First-principles data

Compound & Space group & Method & Remark & Result \\
\hline
cubic MgCu$_{2}$Si & Fm$\bar{3}$m & r²SCAN & - & total spin moment 0.00 μB per formula unit \\
trigonal BaSn$_{2}$ & P$\bar{3}$m1 & LDA & - & magnetic moment 0.00 μB/formula unit \\
monoclinic Cr$_{2}$Mn$_{4}$Zn$_{3}$C$_{3}$ & C2/c & r²SCAN & - & net magnetic moment 0.00 μB/formula unit \\
cubic BaSrCrTaO$_{6}$ & F$\bar{4}$3m & TM & not the ground state & total magnetic moment per formula unit 3.0 μB \\
tetragonal NiPdCu & I4mm & r²SCAN & the magnetic order is undecided & net moment 0.92 μB/formula unit \\
Cu2ZrBr6 & R-3 & r2SCAN+D4 & - & magnetic moment per formula unit 0.00 μB \\
tetragonal YOsC & P4$_{2}$/mmc & PBE & - & net moment per formula unit 0.00 μB \\
cubic LuFeZn$_{4}$ & F$\bar{4}$3m & PBEsol & another spin order may be lower & total spin moment per formula unit 0.96 μB \\
cubic DyCuIn & F$\bar{4}$3m & r²SCAN & 4f moments left out & net moment 0.00 μB/formula unit \\
orthorhombic Ag$_{2}$MnGaSe$_{4}$ & Aem2 & HSE06 & another spin order may be lower & net moment 4.11 μB/formula unit \\
hexagonal CaZnGe & P6$_{3}$/mmc & r²SCAN & - & magnetic moment per formula unit 0.00 μB \\
rhombohedral Hg$_{2}$S$_{2}$O$_{6}$ & R$\bar{3}$ & r²SCAN & - & total spin moment 0.00 μB per formula unit \\
orthorhombic VO$_{2}$ & Pmn2$_{1}$ & PBE & - & total magnetic moment per formula unit 0.00 μB \\
trigonal Hg$_{2}$TiTeS & P$\bar{3}$m1 & r²SCAN & - & net moment per formula unit 0.00 μB \\
trigonal Ba$_{2}$MgF$_{6}$ & P$\bar{3}$m1 & r²SCAN & - & total magnetic moment 0.00 μB per formula unit \\
monoclinic CaP$_{2}$N$_{4}$ & P2$_{1}$ & r²SCAN & - & total spin moment per formula unit 0.00 μB \\
rhombohedral Ag$_{2}$MoBr$_{6}$ & R$\bar{3}$ & HSE12 & - & total moment μ$_{tot}$ 2.00 μB per formula unit \\
triclinic CoTe$_{7}$Se$_{8}$O$_{32}$ & P1 & r²SCAN & - & magnetic moment per formula unit 3.00 μB \\
rhombohedral Cr$_{2}$BPS$_{6}$ & R3 & PBE & - & net moment per formula unit 0.00 μB \\
triclinic YRuVO$_{6}$ & P$\bar{1}$ & r²SCAN & - & total magnetic moment 0.00 μB/formula unit \\
trigonal AgMgVCl$_{6}$ & P$\bar{3}$1c & r2SCAN+U & - & magnetic moment 0.00 μB/formula unit \\
cubic GdAlF$_{6}$ & Fm$\bar{3}$m & HISS & - & net magnetic moment 7.00 μB/formula unit \\
trigonal HfNi$_{3}$Ga$_{2}$ & P$\bar{3}$m1 & PBE & - & magnetic moment 0.00 μB per formula unit \\
monoclinic Ti$_{2}$Co$_{3}$IrPt$_{2}$ & C2/m & r²SCAN & doubtful; another spin order may be lower & total spin moment 3.60 μB/formula unit \\
LaB3C3 & Cmme & r²SCAN & - & magnetic moment 0.00 μB per formula unit \\
rhombohedral Zn$_{2}$P$_{2}$Se$_{6}$ & R$\bar{3}$ & vdW-DF-cx & - & magnetic moment 0.00 μB/formula unit \\
cubic MoBe$_{4}$Si & F$\bar{4}$3m & r²SCAN & - & net magnetic moment 0.00 μB/formula unit \\
orthorhombic Rb$_{4}$CuO$_{2}$Br$_{2}$ & Ibam & r2SCAN+rVV10 & - & magnetic moment 0.00 μB per formula unit \\
TiMnAs2 & P-3m1 & r²SCAN & - & total moment μ$_{tot}$ 4.21 μB per formula unit \\
LiCoPd2 & P-6m2 & r²SCAN & - & magnetic moment 2.31 μB per formula unit \\
RbReCl4 & Cmcm & r2SCAN+rVV10 & - & total spin moment per formula unit 0.00 μB \\
tetragonal TlCuTe & P4/nmm & r2SCAN+rVV10 & - & total magnetic moment 0.00 μB/formula unit \\